| Formula | Symmetry | Method | Minimum vertical band gap from one-shot GW with spin-orbit coupling [eV] | Calculated direct QP gap minus fundamental QP gap (G_0W_0, SOC included) [eV] |
|---|---|---|---|---|
| Ba2CaBi2 | Cmc21, No. 36 | G0W0@r2SCAN (with r2SCAN's spin-orbit coupling added) | 1.40 | 0.06 |